First-principles data

Cu6Al2B (Fm-3m) | r²SCAN | volume per atom 11.9 A^3/atom
TaV2N3 (P4/mmm) | HSE | volume per atom 10.8 A^3/atom